First-principles data

At the r²SCAN level, LaZnSi [I-4m2] shows a μ_0M_s of 0.039 T and a spin polarisation at the Fermi level of 9 %.
According to r2SCAN+rVV10, C12H16Br2MnN8 [C2/c, monoclinic] has a μ_0M_s of 0.14 T.